DFT results

We ran DFT (r2SCAN) on Ga6 Pt8 Rh1 [R-3, no. 148] and found that its 450 nm reflectance is 51 %, its 550 nm reflectance is 55 %, its 633 nm reflectance is 58 % and its 650 nm reflectance is 59 %.

When Ge3 Ir4 Y2 Zn1 [P-4m2, no. 115] is calculated with DFT (r2SCAN), the 400–700 nm absorption cross section per volume of a sphere in water in the small-particle limit is 16 μm²/μm³ and the 700–1350 nm absorption cross section per volume of a sphere in water in the small-particle limit is 5.7 μm²/μm³.